HSE06 + spin-orbit coupling predicts that electron transport in cubic Ba$_2$BiTaO$_6$ has a Seebeck coefficient (1e+18 cm⁻³ doping, 900 K) of -703 uV/K, a Seebeck coefficient (1e+19 cm⁻³ doping, 900 K) of -505 uV/K, a Seebeck coefficient (1e+20 cm⁻³ doping, 900 K) of -310 uV/K and a Seebeck coefficient (1e+21 cm⁻³ doping, 900 K) of -138 uV/K.
r²SCAN + spin-orbit coupling gives electron transport in Ca$_2$ZnF$_6$ (P2$_1$/c) a Seebeck coefficient (1e+18 cm⁻³ doping, 900 K) of -567 uV/K, a Seebeck coefficient (1e+19 cm⁻³ doping, 900 K) of -370 uV/K and a Seebeck coefficient (1e+20 cm⁻³ doping, 900 K) of -183 uV/K.
HSE06 + spin-orbit coupling predicts that electron transport in Al$_2$AsP (P-4m2) has a Seebeck coefficient (1e+18 cm⁻³ doping, 900 K) of -516 uV/K, a Seebeck coefficient (1e+19 cm⁻³ doping, 900 K) of -322 uV/K and a Seebeck coefficient (1e+20 cm⁻³ doping, 900 K) of -163 uV/K.
HSE06 + spin-orbit coupling gives holes in LaAl$_3$(BO$_3$)$_4$ (R32) a Seebeck coefficient (1e+18 cm⁻³ doping, 900 K) of 752 uV/K, a Seebeck coefficient (1e+19 cm⁻³ doping, 900 K) of 553 uV/K, a Seebeck coefficient (1e+20 cm⁻³ doping, 900 K) of 357 uV/K and a Seebeck coefficient (1e+21 cm⁻³ doping, 900 K) of 172 uV/K.
HSE06 + spin-orbit coupling predicts that holes in Sr$_2$Sc$_2$(B$_2$O$_5$)(BO$_3$)$_2$ (P-1) has a Seebeck coefficient (1e+18 cm⁻³ doping, 900 K) of 790 uV/K, a Seebeck coefficient (1e+19 cm⁻³ doping, 900 K) of 591 uV/K, a Seebeck coefficient (1e+20 cm⁻³ doping, 900 K) of 393 uV/K and a Seebeck coefficient (1e+21 cm⁻³ doping, 900 K) of 196 uV/K.
HSE06 + spin-orbit coupling gives holes in tetragonal CaTiO$_3$ a Seebeck coefficient (1e+18 cm⁻³ doping, 900 K) of 856 uV/K, a Seebeck coefficient (1e+19 cm⁻³ doping, 900 K) of 658 uV/K, a Seebeck coefficient (1e+20 cm⁻³ doping, 900 K) of 460 uV/K and a Seebeck coefficient (1e+21 cm⁻³ doping, 900 K) of 264 uV/K.
HSE06 + spin-orbit coupling gives electron transport in BiNb$_3$O$_9$ (P2$_1$/m) a Seebeck coefficient (1e+18 cm⁻³ doping, 900 K) of -746 uV/K, a Seebeck coefficient (1e+19 cm⁻³ doping, 900 K) of -548 uV/K, a Seebeck coefficient (1e+20 cm⁻³ doping, 900 K) of -351 uV/K and a Seebeck coefficient (1e+21 cm⁻³ doping, 900 K) of -159 uV/K.
HSE06 + spin-orbit coupling predicts that holes in BiTeSe (C2/m) has a Seebeck coefficient (1e+18 cm⁻³ doping, 900 K) of 91 uV/K, a Seebeck coefficient (1e+19 cm⁻³ doping, 900 K) of 214 uV/K, a Seebeck coefficient (1e+20 cm⁻³ doping, 900 K) of 243 uV/K and a Seebeck coefficient (1e+21 cm⁻³ doping, 900 K) of 100 uV/K.
r²SCAN + spin-orbit coupling predicts that electron transport in chalcopyrite BeGeP$_2$ (remark: The undoped crystal's own electrons and holes change the coefficient by 10 μV/K or more up to 10¹⁸ per cm³ at 900 K, and the second set's often at heavier doping and lower temperature too. Those values hang on the gap, and on giving electrons and holes the same relaxation time. r2SCAN usually makes a gap too narrow. HSE06 gives these bands a gap of 1.58 eV) has a Seebeck coefficient (1e+18 cm⁻³ doping, 900 K) of -602 uV/K, a Seebeck coefficient (1e+19 cm⁻³ doping, 900 K) of -419 uV/K, a Seebeck coefficient (1e+20 cm⁻³ doping, 900 K) of -235 uV/K and a Seebeck coefficient (1e+21 cm⁻³ doping, 900 K) of -110 uV/K.
r²SCAN + spin-orbit coupling predicts that electron transport in HfTiO$_4$ (P2$_1$2$_1$2) (remark: The electrons are so heavy that they may hop rather than move in bands, which the calculation assumes) has a Seebeck coefficient (1e+18 cm⁻³ doping, 900 K) of -866 uV/K, a Seebeck coefficient (1e+19 cm⁻³ doping, 900 K) of -668 uV/K, a Seebeck coefficient (1e+20 cm⁻³ doping, 900 K) of -470 uV/K and a Seebeck coefficient (1e+21 cm⁻³ doping, 900 K) of -273 uV/K.
HSE06 + spin-orbit coupling gives electron transport in MgZnSe$_2$ (Pna2$_1$) a Seebeck coefficient (1e+18 cm⁻³ doping, 900 K) of -417 uV/K, a Seebeck coefficient (1e+19 cm⁻³ doping, 900 K) of -226 uV/K and a Seebeck coefficient (1e+20 cm⁻³ doping, 900 K) of -80 uV/K.
r²SCAN + spin-orbit coupling gives electron transport in TlHoSe$_2$ (R-3m) a Seebeck coefficient (1e+18 cm⁻³ doping, 900 K) of -780 uV/K, a Seebeck coefficient (1e+19 cm⁻³ doping, 900 K) of -585 uV/K, a Seebeck coefficient (1e+20 cm⁻³ doping, 900 K) of -388 uV/K and a Seebeck coefficient (1e+21 cm⁻³ doping, 900 K) of -200 uV/K.
HSE06 + spin-orbit coupling gives electrons in BiPdSbO6 (P312) a Seebeck coefficient (1e+18 cm⁻³ doping, 900 K) of -553 uV/K, a Seebeck coefficient (1e+19 cm⁻³ doping, 900 K) of -357 uV/K, a Seebeck coefficient (1e+20 cm⁻³ doping, 900 K) of -178 uV/K and a Seebeck coefficient (1e+21 cm⁻³ doping, 900 K) of -89 uV/K.
r²SCAN + spin-orbit coupling predicts that electrons in SrO3 (Aea2) has a Seebeck coefficient (1e+18 cm⁻³ doping, 900 K) of -698 uV/K, a Seebeck coefficient (1e+19 cm⁻³ doping, 900 K) of -500 uV/K, a Seebeck coefficient (1e+20 cm⁻³ doping, 900 K) of -307 uV/K and a Seebeck coefficient (1e+21 cm⁻³ doping, 900 K) of -151 uV/K.
HSE06 + spin-orbit coupling gives holes in Mg$_5$Pd$_{10}$Si$_{16}$ (F-43m) a Seebeck coefficient (1e+18 cm⁻³ doping, 900 K) of -47 uV/K, a Seebeck coefficient (1e+19 cm⁻³ doping, 900 K) of -47 uV/K, a Seebeck coefficient (1e+20 cm⁻³ doping, 900 K) of -45 uV/K and a Seebeck coefficient (1e+21 cm⁻³ doping, 900 K) of -23 uV/K.
HSE06 + spin-orbit coupling predicts that electron transport in Hf$_3$GeO$_8$ (P-43m) has a Seebeck coefficient (1e+18 cm⁻³ doping, 900 K) of -754 uV/K, a Seebeck coefficient (1e+19 cm⁻³ doping, 900 K) of -556 uV/K, a Seebeck coefficient (1e+20 cm⁻³ doping, 900 K) of -359 uV/K and a Seebeck coefficient (1e+21 cm⁻³ doping, 900 K) of -172 uV/K.
HSE06 + spin-orbit coupling gives holes in Ba$_2$BiO$_4$ (P1) a Seebeck coefficient (1e+18 cm⁻³ doping, 900 K) of -86 uV/K, a Seebeck coefficient (1e+19 cm⁻³ doping, 900 K) of 244 uV/K, a Seebeck coefficient (1e+20 cm⁻³ doping, 900 K) of 231 uV/K and a Seebeck coefficient (1e+21 cm⁻³ doping, 900 K) of 54 uV/K.
HSE06 + spin-orbit coupling predicts that electron transport in BaGeS$_2$ (P2$_1$/c) has a Seebeck coefficient (1e+18 cm⁻³ doping, 900 K) of -707 uV/K, a Seebeck coefficient (1e+19 cm⁻³ doping, 900 K) of -509 uV/K, a Seebeck coefficient (1e+20 cm⁻³ doping, 900 K) of -315 uV/K and a Seebeck coefficient (1e+21 cm⁻³ doping, 900 K) of -141 uV/K.
HSE06 + spin-orbit coupling predicts that electron transport in Na$_6$Be$_8$O$_{11}$ (P-1) has a Seebeck coefficient (1e+18 cm⁻³ doping, 900 K) of -566 uV/K, a Seebeck coefficient (1e+19 cm⁻³ doping, 900 K) of -369 uV/K and a Seebeck coefficient (1e+20 cm⁻³ doping, 900 K) of -182 uV/K.
HSE06 hybrid DFT gives electron transport in Hf$_7$ZrO$_{16}$ (P-1) a Seebeck coefficient (1e+18 cm⁻³ doping, 900 K) of -706 uV/K, a Seebeck coefficient (1e+19 cm⁻³ doping, 900 K) of -508 uV/K, a Seebeck coefficient (1e+20 cm⁻³ doping, 900 K) of -311 uV/K and a Seebeck coefficient (1e+21 cm⁻³ doping, 900 K) of -122 uV/K.
HSE06 + spin-orbit coupling gives electron transport in Li$_2$Sn(OH)$_6$ (P2$_1$/c) a Seebeck coefficient (1e+18 cm⁻³ doping, 900 K) of -546 uV/K, a Seebeck coefficient (1e+19 cm⁻³ doping, 900 K) of -350 uV/K and a Seebeck coefficient (1e+20 cm⁻³ doping, 900 K) of -167 uV/K.
r²SCAN + spin-orbit coupling gives p-type transport in InScF6 (R-3) (remark: The holes are so heavy that they may hop rather than move in bands, which the calculation assumes) a Seebeck coefficient (1e+18 cm⁻³ doping, 900 K) of 926 uV/K, a Seebeck coefficient (1e+19 cm⁻³ doping, 900 K) of 728 uV/K, a Seebeck coefficient (1e+20 cm⁻³ doping, 900 K) of 529 uV/K and a Seebeck coefficient (1e+21 cm⁻³ doping, 900 K) of 331 uV/K.
r²SCAN + spin-orbit coupling predicts that electron transport in CsTbS$_2$ (R-3m) has a Seebeck coefficient (1e+18 cm⁻³ doping, 900 K) of -658 uV/K, a Seebeck coefficient (1e+19 cm⁻³ doping, 900 K) of -460 uV/K, a Seebeck coefficient (1e+20 cm⁻³ doping, 900 K) of -266 uV/K and a Seebeck coefficient (1e+21 cm⁻³ doping, 900 K) of -102 uV/K.
r²SCAN + spin-orbit coupling predicts that holes in BaSrMgBi$_2$ (Cmc2$_1$) (remark: The undoped crystal's own electrons and holes change the coefficient by 10 μV/K or more up to 10¹⁹ per cm³ at 600 K and up to 10¹⁹ at 900 K, and the second set's often at heavier doping and lower temperature too. Those values, of which some even have their sign reversed, hang on the gap, and on giving electrons and holes the same relaxation time. r2SCAN usually makes a gap too narrow. HSE06 gives these bands a gap of 0.32 eV) has a Seebeck coefficient (1e+18 cm⁻³ doping, 900 K) of -8 uV/K, a Seebeck coefficient (1e+19 cm⁻³ doping, 900 K) of 161 uV/K and a Seebeck coefficient (1e+20 cm⁻³ doping, 900 K) of 168 uV/K.